ZrRuSi (P4/nmm) | GGA-PBEsol | volume of the conventional unit cell: 99.13 Å³ | number of formula units Z: 2